Simulation summary

| compound | symmetry | case | theory | remark | result |
|---|---|---|---|---|---|
| Al2LaMg2 | I4/mmm, No. 139 | - | r2SCAN meta-GGA | - | real part of the dielectric function at 633 nm -2.8; ε2 at 633 nm 22 |
| Mn13Al4Sb2Si2O28 | C2/m | - | r²SCAN+U | - | calculated lowest direct bandgap 1.99 eV |
| Al3Fe3Nb2 | R-3m, No. 166 | - | r2SCAN meta-GGA | - | modulus of elasticity in shear 94 GPa; elastic modulus 230 GPa |
| Ca3Pd8Sb | R3m, No. 160 | - | r2SCAN meta-GGA | - | partial DOS of Ca 3d states at EF per eV and Ca atom 0.19; partial DOS of Pd 4d states at EF per eV and Pd atom 0.57; partial DOS of Sb 5s states at EF per eV and Sb atom 0.033; partial DOS of Sb 5p states at EF per eV and Sb atom 0.88 |
| CaMoO4 (calcium molybdate) | I41/amd, No. 141 | (1 1 0) facet, top layer 2 O, then CaMo | r2SCAN meta-GGA | - | energy of filled surface states above the top of the valence band 0.26 eV; direction-averaged surface stress (tensile positive) 1.1 N/m |
| KO2Y | R-3m, No. 166 | at a temperature of 600 K | r2SCAN meta-GGA | - | cubic anharmonic force as a percentage of the harmonic force at classical thermal displacements 25; four-phonon scattering as a percentage of all scattering of heat-carrying phonons 15; percentage contribution of tunneling to thermal conductivity 6 |
| K2Ce(PO4)2 | I41/amd | - | r2SCAN meta-GGA | has imaginary modes | electronic contribution to the dielectric constant 3.27; n 1.81; n_max − n_min 0.045; below-gap reflectance 0.083; electronic part of the polarisability (αel) 21.4 Å³ per formula unit; highest polar LO phonon frequency 1122 cm⁻¹ |
| orthorhombic tungsten dioxide | - | - | r²SCAN+U | - | energy separation between the two highest valence bands 0.00 eV |
| AsCsRb | Pmma, No. 51 | - | r²SCAN+rVV10 | - | calculated bandgap energy 0.00 eV |
| LiGa4VO8 | C2/m | - | r²SCAN+U | - | formation energy per atom -2.28 eV/atom |
| Ca3SnS4 | P4/mmm | (111) surface, ending in half a plane of SnS over CaS, from the bulk band edges | r2SCAN meta-GGA | - | CBM depth below vacuum 2.79 eV |
| BiGeSr4 | C2/c, No. 15 | - | r2SCAN meta-GGA | - | V/N 39.0 A^3/atom |
| NaCrP2O7 (sodium chromium pyrophosphate) | P21/c, No. 14 | - | HSE06 hybrid DFT | - | calculated bandgap energy 5.18 eV |
| Al4AsGaP4 | Imm2, No. 44 | - | r2SCAN meta-GGA | doubtful | effective mass of electrons 0.33 mₑ |
| Sr2YNbO6 | P21/c | - | derived from HSE06, and from the study of self-trapping (r²SCAN, with the carrier's self-interaction removed), with any spin-orbit correction | - | calculated bandgap with any SOC correction, minus the depth of the electron polaron level 3.68 eV |
| K2NiF4-type Ba2O4Zr | - | Ba vacancy | r²SCAN with HSE06 band edges | further charges may be stable | PL band width W(300 K) for electron capture by the -1 state 0.68 eV |
| IrO5SrZn | C2/c, No. 15 | - | r2SCAN meta-GGA | elastically unstable | elastic stiffness C46 54.6 GPa |
| B2CPu | R-3m, No. 166 | - | r2SCAN meta-GGA | - | mean net atomic charge of Pu from Bader analysis 1.62 e; mean net atomic charge of B from Bader analysis 0.36 e; mean net atomic charge of C from Bader analysis -2.33 e |
| O6PtSrTe | P312, No. 149 | - | MACE-MPA-0 (machine-learned potential) | - | minimum optical phonon frequency ω_min at the Γ point (imaginary modes negative) 113.7 cm⁻¹ |
| PtRu2Zr3 | P4/mmm, No. 123 | - | r2SCAN meta-GGA | - | formation energy per atom -0.78 eV/atom |
| TaWSe3Te | P3m1 | +1.5% biaxial strain in the (0001) plane | HSE06 hybrid DFT | - | mean density of states in a window of roughly ±0.2 eV centred on EF 0.376 states/eV per atom |
| Ag3Au2Zn6 | C2/m, No. 12 | - | DFT (PBEsol) | doubtful | mean density of states in a window of roughly ±0.4 eV centred on EF 0.294 states/eV per atom |
| GaN (gallium nitride) | - | Sr-on-Ga substitution | DD-RSH-CAM | - | transition level ε(+1/0) measured from the VBM 0.64 eV; transition level ε(+1/0) measured down from the CBM 2.99 eV; transition level ε(0/-1) measured from the VBM 1.48 eV; transition level ε(0/-1) measured down from the CBM 2.15 eV |
| YNiIn2 | Cmcm | - | r2SCAN meta-GGA | - | In 5p PDOS per atom integrated over occupied states 2.3; EF-referenced center of mass of the occupied In 5p partial DOS -2.85 eV |
| Ga4Pd2Y3 | C2/m, No. 12 | - | r2SCAN meta-GGA | - | Vzz(Pd) 2.82 ×10²¹ V/m²; asymmetry parameter η of the Pd EFG tensor 0.32; unsigned quadrupole coupling constant (QCC) of Pd 44.9 MHz; highest nuclear quadrupole resonance frequency of palladium 13.2 MHz |
| Ag2VO2(AsO4) | P-1 | V vacancy, in the growth that favours it most | r²SCAN with HSE06 band edges | - | midgap formation energy 4.17 eV |
| Ti6Rh7Al16 | Fm-3m | Au substituting for Rh (site 1 of 2), 1 in 7 | HSE06 hybrid DFT | - | mean density of states in a window of roughly ±0.4 eV centred on EF 0.284 states/eV per atom |
| AlCTaTi | P63mc, No. 186 | - | r2SCAN meta-GGA | - | average QTAIM atomic volume of Ti 10.0 Å^3; average QTAIM atomic volume of Ta 15.0 Å^3; average QTAIM atomic volume of Al 19.3 Å^3; average QTAIM atomic volume of C 11.8 Å^3 |
| IrNb2Rh | P4/mmm, No. 123 | - | DFT (PBEsol) | - | K0 262 GPa |
| Na2SrMg(PO4)2 | C2/c | holes | HSE06 + SOC | The holes are so heavy that they may hop rather than move in bands, which the calculation assumes | (S²σ/τ)_max at T = 900 K 18 ×10¹⁰ W/(m K² s) |
| BPrPt3 | P4mm, No. 99 | - | r2SCAN meta-GGA | - | electrical resistivity at 300 K 8.2 micro-ohm cm |
| Bi2CaPd7 | I4/mmm, No. 139 | - | r2SCAN meta-GGA | - | Vzz(Ca) -0.41 ×10²¹ V/m²; asymmetry parameter η of the Ca EFG tensor 0.00; unsigned quadrupole coupling constant (QCC) of Ca 0.403 MHz; highest nuclear quadrupole resonance frequency of calcium 0.086 MHz; Vzz(Bi) -22.4 ×10²¹ V/m²; asymmetry parameter η of the Bi EFG tensor 0.00 |